{"compound": "K3Hg2", "space_group": "Immm", "method": "r²SCAN", "daylight transmission at 10 nm thickness [%]": 82, "width of the photon-energy range with hyperbolic dispersion [eV]": 0.00, "avg. Im ε_inter for λ from 800 to 2500 nm": 17}
{"compound": "BaIrBi3", "space_group": "Pmn2_1, No. 31", "method": "r2SCAN+rVV10", "avg. Im ε_inter for λ from 800 to 2500 nm": 29}
{"compound": "Cs2Cu3SnF12", "space_group": "R-3m, No. 166", "system": "(0001) surface, terminated by 3 F, with 3 Cu beneath, from the bulk band edges", "method": "r²SCAN", "surface IP [eV]": 6.39}
{"compound": "BiFeO3", "space_group": "R-3c, No. 167", "method": "r2SCAN+U", "valence-band separation Ev1 − Ev2 within the VBM spin channel [eV]": 0.05}
{"compound": "Ti3NiRh2GaAl2", "space_group": "Amm2, No. 38", "method": "r²SCAN", "compression modulus [GPa]": 171}
{"compound": "HgBeSe2", "space_group": "Pna2_1, No. 33", "system": "Al incorporated on the Be sublattice", "method": "DD-RSH-CAM", "transition level ε(1+/0) measured from the VBM [eV]": 2.23, "transition level ε(1+/0) measured down from the CBM [eV]": 0.01}
{"compound": "BiInS2", "space_group": "P2_1/m, No. 11", "method": "r2SCAN+rVV10", "ΔE_hull [meV atom⁻¹]": 158, "crystal binding energy relative to isolated atoms [eV atom⁻¹]": 3.26, "crystal density [g cm⁻³]": 5.83, "heat of formation with spin-orbit effects included [eV atom⁻¹]": -0.365}
{"compound": "InBiO2", "space_group": "P6_3/mmc, No. 194", "method": "r²SCAN", "enthalpy of formation [eV atom⁻¹]": -1.35}
{"compound": "RbTlInCl6", "space_group": "P312, No. 149", "method": "r2SCAN+rVV10", "magnetic moment [μ_B/atom]": 0.00}
{"compound": "ZnO", "space_group": "Pbca, No. 61", "method": "r2SCAN+SOC", "spin splitting of the valence band [meV]": 0.00, "valence-band spin-splitting strength αv [eV Å]": 0.00, "CB spin splitting [meV]": 0.00, "spin-splitting strength α in the conduction band [eV Å]": 0.00}
{"compound": "BaSrNiRh", "space_group": "R3m", "method": "r2SCAN+rVV10", "avg. Im ε_inter for λ from 800 to 2500 nm": 20}
{"compound": "Ca4SnBiH", "space_group": "Cmcm, No. 63", "method": "r2SCAN+rVV10", "nearest-neighbour Ca–H distance [Å]": 2.38, "nearest-neighbour Ca–Sn distance [Å]": 3.18, "nearest-neighbour Ca–Bi distance [Å]": 3.25}
{"compound": "Y3Mg3PtCuGa", "space_group": "P-6, No. 174", "method": "r²SCAN", "unscreened intraband plasma energy [eV]": 3.64, "minimum Drude plasma frequency over polarization directions [eV]": 2.74, "lowest plasmon energy [eV]": 12.61, "plasmonic quality factor −ε1/ε2 at 633 nm": 0.21, "opaque-surface solar absorptance α_sol [%]": 37, "daylight transmission at 10 nm thickness [%]": 23}
{"compound": "MoAl5", "space_group": "P6_322, No. 182", "system": "conduction electrons", "method": "HSE06+SOC", "S (300 K, doping 1e+18 cm⁻³) [μV/K]": 3, "S (300 K, doping 1e+19 cm⁻³) [μV/K]": 3, "S (300 K, doping 1e+20 cm⁻³) [μV/K]": 3, "S (300 K, doping 1e+21 cm⁻³) [μV/K]": 2}
{"compound": "Nb2NiCo3", "space_group": "R-3m, No. 166", "method": "r²SCAN", "volume [Å^3/atom]": 12.4}
{"compound": "Ba2CrS4", "space_group": "Pnma", "method": "r2SCAN+rVV10 shifted to the HSE06 gap", "n∞": 2.51, "high-frequency dielectric constant ε∞": 6.28, "refractive index n (λ = 589 nm)": 2.65, "long-wavelength refractive-index anisotropy": 0.134, "optical anisotropy Δn (589 nm)": 0.550, "absorption threshold for vertical transitions at α = 1 μm⁻¹ [eV]": 1.75}